{"formula": "tetragonal RhIr2Ga3", "sg": "P4/mmm", "xc": "r2SCAN", "shortest Rh–Ga bond length [Å]": 2.60, "shortest Ir–Ga bond length [Å]": 2.62}
{"formula": "rhombohedral TlTc(SO4)2", "sg": "R-3", "xc": "HSE06", "calculated band gap Eg [eV]": 2.35}
{"formula": "fluorite-type PtSn2", "case": "single rhodium impurity atom", "xc": "r2SCAN", "remark": "it replaces Pt; with a chemical potential of -1.31 eV for the replaced atom", "dissolution energy from the elemental solute [eV]": -1.40}
{"formula": "tetragonal Ti6In2N(101) surface", "sg": "P4/mmm", "case": "2 Ti termination above TiIn", "xc": "r2SCAN", "work function [eV]": 3.26}